| formula | symmetry | theory | result |
|---|---|---|---|
| MoCo | P4/mmm | HSE12s | volume of the unit cell (2 atoms) 24.68 Å³ |
| FeB-type ThSi | - | MACE-MPA-0 (a learned potential that was trained on PBE), at its own relaxed structure and not DFT's | volume of the unit cell (8 atoms) 191.0 Å³ |
| NbP | P-6m2 | r²SCAN | volume of the unit cell (Z = 1) 32.04 Å³ |
| AuAlTi2O6 | P4/mmm | PBEsol | volume of the unit cell (Z = 1) 108.9 Å³; volume per atom 10.89 Å³ |
| Li2SrSiTe4 | I-42m | r2SCAN+rVV10 | volume of the unit cell 474.2 Å³; number of atoms in the cell 16 |
| In2Al | P4/mmm | MACE-MPA-0 (machine-learned potential) | volume of the unit cell 74.53 Å³; number of formula units Z 1 |
| Cu5AgP | P4/mmm | PET-OMat-S (machine-learned potential) | volume of the unit cell 94.75 Å³; number of formula units Z 1 |
| Cs2BaF4 | I4/mmm | mBEEF | volume of the unit cell 389.5 Å³; number of formula units Z 2 |